Simulation summary

We ran r²SCAN+rVV10 on Ca3In2As4 (Pnnm) and found that its density-of-states mass of conduction electrons is 0.11 mₑ, its CB effective density of states at 300 K is 9.4e+17 cm^-3, its gap to the next-higher conduction band is 0.15 eV, its hole effective mass mh* is 0.28 mₑ, its valence-band density-of-states effective mass is 0.35 mₑ and its VB effective density of states at 300 K is 5.3e+18 cm^-3.
We ran r²SCAN+U on La4Co3O9 (Pnma) and found that its density-of-states mass of conduction electrons is 1.7 mₑ, its CB effective density of states at 300 K is 5.6e+19 cm^-3, its ΔE to next CB (same spin) is 0.00 eV, its hole effective mass mh* is 3.3 mₑ, its valence-band density-of-states effective mass is 7.0 mₑ and its VB effective density of states at 300 K is 4.6e+20 cm^-3.
We ran r2SCAN meta-GGA on Na₂Bi(CO₃)(PO₄) (P2₁/m) and found that its density-of-states mass of conduction electrons is 2.1 mₑ, its CB effective density of states at 300 K is 7.6e+19 cm^-3, its gap to the next-higher conduction band is 0.27 eV, its hole effective mass mh* is 1.3 mₑ, its valence-band density-of-states effective mass is 5.2 mₑ and its VB effective density of states at 300 K is 3e+20 cm^-3.
We ran r²SCAN+rVV10 on CsOsH₂Br₈ (P1̄) and found that its density-of-states mass of conduction electrons is 4.9 mₑ, its CB effective density of states at 300 K is 2.7e+20 cm^-3, its ΔE to next CB (same spin) is 0.08 eV, its hole effective mass mh* is 7.9 mₑ, its valence-band density-of-states effective mass is 6.6 mₑ and its VB effective density of states at 300 K is 4.3e+20 cm^-3.
When ordered Cs₀.₅K₀.₅Fe₂S₃ (Amm2) is calculated with r2SCAN meta-GGA, the density-of-states mass of conduction electrons is 14 mₑ, the CB effective density of states at 300 K is 1.3e+21 cm^-3, the ΔE to next CB (same spin) is 0.00 eV, the hole effective mass mh* is 7.5 mₑ, the valence-band density-of-states effective mass is 7.8 mₑ and the VB effective density of states at 300 K is 5.5e+20 cm^-3.
When C₁₅H₁₅N₃O₅Zn (P1̄) is calculated with r²SCAN+rVV10, the density-of-states mass of conduction electrons is 12 mₑ, the CB effective density of states at 300 K is 1e+21 cm^-3, the gap to the next-higher conduction band is 0.00 eV, the hole effective mass mh* is 5.1 mₑ, the valence-band density-of-states effective mass is 7.0 mₑ and the VB effective density of states at 300 K is 4.7e+20 cm^-3.
We ran r²SCAN+rVV10 on C₈H₄FN₃O₃ (P1̄) and found that its density-of-states mass of conduction electrons is 9.4 mₑ, its CB effective density of states at 300 K is 7.3e+20 cm^-3, its gap to the next-higher conduction band is 0.00 eV, its hole effective mass mh* is 2.4 mₑ, its valence-band density-of-states effective mass is 2.6 mₑ and its VB effective density of states at 300 K is 1e+20 cm^-3.
We ran r²SCAN+rVV10 on RbKAgBi (Amm2) and found that its density-of-states mass of conduction electrons is 0.22 mₑ, its CB effective density of states at 300 K is 2.5e+18 cm^-3, its gap to the next-higher conduction band is 0.27 eV, its hole effective mass mh* is 2.5 mₑ, its valence-band density-of-states effective mass is 4.1 mₑ and its VB effective density of states at 300 K is 2.1e+20 cm^-3.